## monoclinic germanium monosulfide in P2_1/m, no. 11, Cl-for-S substitution
HSE06 results
remark: The perfect crystal gains by a distortion that a defect or a carrier set off in another calculation, so it is probably unstable at 0 K, and these numbers are for the undistorted form
transition level above valence band (+1/0): 0.47 eV
transition level below conduction band (+1/0): 0.00 eV

## tetragonal MgNi4Si2 in I4/mcm, no. 140
r²SCAN results
mean Bader charge (Mg): 1.62 e
mean Bader charge (Ni): -0.57 e
mean Bader charge (Si): 0.33 e

## cubic Cs2PbCdF6 in Fm-3m, no. 225
r²SCAN results
electron density of states mass: 2.1 m_e
effective density of conduction states at 300 K: 7.5e+19 per cm³
distance to the next conduction band: 1.28 eV
hole mass: 0.94 m_e
hole density of states mass: 2.5 m_e
effective density of valence states at 300 K: 9.8e+19 per cm³

## tetragonal BaAg2Ge2 in I4/mmm, no. 139
r²SCAN results
remark: without LO-TO splitting
highest zone-center phonon: 193 cm⁻¹

## triclinic Li6CuB4O10 in P-1, no. 2
r²SCAN results
energy above hull: 11 meV/atom
cohesive energy: 5.50 eV/atom
density: 2.58 g/cm³

## hexagonal Lu3PtAl3Si2 in P-62m, no. 189
r²SCAN results
quadrupole coupling size (Al): 5.60 MHz
highest NQR line (Al): 1.63 MHz
field gradient Vzz (Si): -2.99 ×10²¹ V/m²
field gradient's asymmetry (Si): 0.00

## tetragonal strontium lanthanum gallate in I4mm, no. 107, Si-for-Ga substitution, in the growth that favours it most
r²SCAN with HSE06 band edges results
remark: further charges may be stable
formation energy with Fermi level at valence band top (charge +1): -1.70 eV
formation energy with Fermi level at valence band top (charge 0): 3.07 eV

## trigonal Ba3Fe2NpO9 in P-3m1, no. 164
r²SCAN+U results
energy above hull: 0.0 meV/atom
density: 7.19 g/cm³

## hexagonal ScZrS3 in P-6c2, no. 188
r²SCAN results
formation energy: -1.9 eV per atom

## trigonal Bi2STeCl2 in P3m1, no. 156
r²SCAN+D3(BJ) results
lowest optical phonon at the zone centre (negative if imaginary): 20.13 cm⁻¹

## RbKMg2P2 in P4mm
r²SCAN+rVV10 shifted to the HSE06 gap results
calculated onset above band gap: 0.11 eV
onset of direct absorption at 10 per μm: 3.31 eV
direct absorption at 589 nm: 0.00 per μm
efficiency of an ideal solar cell 0.5 μm thick by direct absorption: 10.8 %

## monoclinic MgAg2Ga6 in P2_1/c, no. 14
r²SCAN results
states at the Fermi level per eV per atom of its element (Ag 4d): 0.065
states at the Fermi level per eV per atom of its element (Ga 4s): 0.094
states at the Fermi level per eV per atom of its element (Ga 4p): 0.31

## hexagonal La3AgSnSe7 in P6_3, no. 173
r²SCAN+rVV10 results
electron density of states mass: 1.5 m_e
effective density of conduction states at 300 K: 4.4e+19 per cm³
distance to the next conduction band: 0.34 eV
hole mass: 0.91 m_e
hole density of states mass: 1.2 m_e
effective density of valence states at 300 K: 3.4e+19 per cm³

## monoclinic Na2SnMg2Te4 in C2/m, no. 12
PBEsol results
formation energy: -0.7 eV per atom

## monoclinic (NO2)ClO4 in C2/c, no. 15
r²SCAN results
r2SCAN gap without the coupling: 2.40 eV

## Mn2SbAs in P-6m2, double counting: following, bands: r2scan, kelvin: 600
r²SCAN+DMFT at 600 K results
magnetic ions' share of the states at the poorer edge of the gap by DMFT, taken as 0 if there is no gap or a wide band sets it: 0.00 %

## cubic YSc3O6 in Ia-3, no. 206, Co-for-Sc substitution
r²SCAN, against HSE06's band edges results
defect's donor level, below the conduction-band bottom: 4.19 eV
defect's acceptor level, above the valence-band top: 2.22 eV
defect's deepest level, from the nearer band edge: 2.22 eV

## monoclinic SnVF4 in C2/c, no. 15
r²SCAN+U results
Curie Weiss temperature: -45 K

## (001) orthorhombic VW2MnB4 surface in Pmm2, no. 25, outermost layer B, subsurface W and V
r²SCAN results
work function: 4.6 eV

## rhombohedral CdAlSbS in R3m, no. 160
r²SCAN+rVV10 results
bulk modulus: 58 GPa

## rhombohedral Li4SrP2 in R-3m, no. 166, S-for-P substitution, in the growth that favours it most
r²SCAN with HSE06 band edges results
formation energy with Fermi level in mid gap: -0.12 eV

## monoclinic Ba2CoSi2O7
r²SCAN+U results
bulk over shear modulus: 2.48
longitudinal sound speed: 5.24 km/s
transverse sound speed: 2.69 km/s
mean sound speed: 3.01 km/s
Debye temperature: 363 K
minimum lattice thermal conductivity: 0.97 W/(m K)

## NiMoO4 in Cmcm
r²SCAN+U results
density: 4.77 g/cm³
energy above competing phases: 11 meV/atom

## tetragonal MgBeSn2P4 in I-4, no. 82
r²SCAN+rVV10 results
lattice thermal conductivity in its best direction at 300 K by the Boltzmann equation in r2SCAN: 20.58 W/(m K)

## Ni5Ge in C2/m
r²SCAN results
resistivity times mean free path along worst axis: 10.4 ×10⁻¹⁶ Ω m²
spin polarisation of current: 54 %

## orthorhombic BaRh2Zn3 in Cmcm, no. 63
r²SCAN results
shear modulus: 24.4 GPa
Young's modulus: 66.9 GPa
Poisson ratio: 0.37
density: 7.71 g/cm³
hydrostatic bulk modulus: 82.9 GPa
universal anisotropy index: 1.1

## monoclinic BiSb7Te12 in C2/m, no. 12, Te on the Bi site, in the growth that favours it most
r²SCAN+rVV10 with HSE06 band edges results
remark: further charges may be stable
formation energy with Fermi level at valence band top (charge +1): 0.33 eV
formation energy with Fermi level at valence band top (charge 0): 0.62 eV
formation energy with Fermi level at valence band top (charge -1): 0.90 eV

## RuPd2NiGe2 in P-4m2, +1.5% uniaxial strain along [001]
HISS results
density of states within about 0.2 eV of the Fermi level: 0.425 states/eV per atom

## tetragonal BaMgPd in P4/nmm, no. 129
r²SCAN results
absorption of a small sphere in water (400 to 700 nm): 26 μm²/μm³
absorption of a small sphere in water (700 to 1350 nm): 5.8 μm²/μm³

## cubic NaCrTe2 in Fd-3m, no. 227
HSE06 results
calculated band gap: 0.4 eV

## tetragonal Co4Ni15Pd in P4/mmm, no. 123
r²SCAN results
nearest neighbours (Co–Ni): 2.43 Å
nearest neighbours (Ni–Ni): 2.44 Å
nearest neighbours (Ni–Pd): 2.51 Å

## (101) tetragonal GdAg2Si2 surface in I4/mmm, no. 139, outermost layer a half layer of Gd, subsurface Ag
r²SCAN results
work function: 2.8 eV